Calculated properties

- Y2Ir3Si in R-3m, rhombohedral: DFT-r2SCAN electronic density of states at the Fermi level N(EF) 0.56 per eV per atom
- ScNi2IrB in P4/mmm, tetragonal: DFT-r2SCAN electronic density of states at the Fermi level N(EF) 0.41 per eV per atom
- Ba2Mg3Sn4 in C2/m: DFT-r2SCAN electronic density of states at the Fermi level N(EF) 0.30 per eV per atom
- LaYNi4In2 in Pmm2, orthorhombic: DFT-r2SCAN electronic density of states at the Fermi level N(EF) 0.47 per eV per atom
- Zr2CuGa2 in C2/m: DFT-r2SCAN electronic density of states at the Fermi level N(EF) 0.40 per eV per atom
- Ag3PdCl8 in R-3m: r²SCAN+rVV10 electronic density of states at the Fermi level N(EF) 0.62 per eV per atom
- YbNbF7 in P2_1/m, monoclinic: DFT-r2SCAN electronic density of states at the Fermi level N(EF) 0.81 per eV per atom
- Ti3NiGa2C in Fd-3m, cubic: DFT-r2SCAN electronic density of states at the Fermi level N(EF) 0.76 per eV per atom
- V3Fe4Ga in R-3m, rhombohedral: DFT-r2SCAN electronic density of states at the Fermi level N(EF) 0.85 per eV per atom
- Mn3RhTe8 in R-3m, rhombohedral: r²SCAN+rVV10 electronic density of states at the Fermi level N(EF) 0.38 per eV per atom
- Au5SnSb2 in P2_1/m, monoclinic: DFT-r2SCAN electronic density of states at the Fermi level N(EF) 0.35 per eV per atom
- Ti3Pt2Zn in Pmma, orthorhombic: DFT-r2SCAN electronic density of states at the Fermi level N(EF) 0.40 per eV per atom
- Zr7N8 in P-1: DFT-r2SCAN electronic density of states at the Fermi level N(EF) 0.23 per eV per atom
- Ba3AgAu2 in Cmmm, orthorhombic: DFT-r2SCAN electronic density of states at the Fermi level N(EF) 0.87 per eV per atom
- TiPd5In4 in P4/mmm, tetragonal: DFT-r2SCAN electronic density of states at the Fermi level N(EF) 0.41 per eV per atom
- RbSn4S8 in C2/m: r²SCAN+rVV10 electronic density of states at the Fermi level N(EF) 0.23 per eV per atom